Computed values

At the r²SCAN+U level, AlCoMg₃₀O₃₂ (P4/mmm) shows a Co atomic magnetic moment μ(Co) of 1.84 μ_B.